Simulation summary

Q: What does vdW-DF-cx give for GaHO4Te (No. 11)?
A: The formation energy is -1.36 eV/atom.

Q: What does HSE06 give for the (100) facet of PdTa (P4/nmm, #129) (9.8 Å thick layer)?
A: The work function is 3.94 eV.

Q: What does PET-OMat-S (machine-learned potential) give for Fe$_{4}$CuV$_{5}$ (P4/mmm, #123) (remark: doubtful: it relaxed to a cell whose proportions differ from the given one's by over 8%)?
A: The formation energy is -0.06 eV/atom.

Task: estimate the r²SCAN+rVV10 with HSE06 band edges result for Cd vacancy in Cu2CdGeTe2Se2 (Fmm2).
Answer: transition level above valence band (0/-1) 0.03 eV, transition level below conduction band (0/-1) 0.58 eV, transition level above valence band (-1/-2) 0.12 eV and transition level below conduction band (-1/-2) 0.49 eV

Task: estimate the r²SCAN+rVV10 result for Bi$_{2}$GaIn$_{6}$ (C2/m, #12).
Answer: resistivity times mean free path along worst axis 17.0 ×10⁻¹⁶ Ω m²

Q: What does HSE06 give for Zn3BeS4 (R3m)?
A: The calculated least direct gap is 3.83 eV.

Task: estimate the r²SCAN result for Mn$_{6}$V$_{5}$Ge (Cmmm, #65).
Answer: resistivity times mean free path along worst axis 21.9 ×10⁻¹⁶ Ω m² and spin polarisation of current 94 %

Q: What does r²SCAN give for Au on Si's site next to interstitial Li in diamond cubic Si (Fd-3m)?
A: The transition level above valence band (+1/0) is 0.11 eV, the transition level above valence band (0/-1) is 0.55 eV and the transition level above valence band (-1/-2) is 0.90 eV.